Computed values

r²SCAN run on rhombohedral NaLuBi₂O₆ (R3) finished: lowest optical phonon at the zone centre (negative if imaginary) = 106.6 cm⁻¹
r2SCAN+rVV10 shifted to the HSE06 gap run on monoclinic Cs₃Tb₂YTe₆ (C2/m) finished: refractive index at 589 nm (perpendicular to the ab plane) = 2.61, refractive index at 589 nm (along a) = 2.82, refractive index at 589 nm (along b) = 2.82